Ta₄AlC₃ MAX phase by DFT-r2SCAN -> maximum phonon energy 86 meV
orthorhombic BaPtAs₂ (Cmcm) by PBEsol+SOC -> maximum phonon energy 27 meV
NiAs-type RhBi by PBEsol+SOC -> maximum phonon energy 26 meV
LaCu2Ge2 (I4/mmm) by DFT-r2SCAN -> maximum phonon energy 29 meV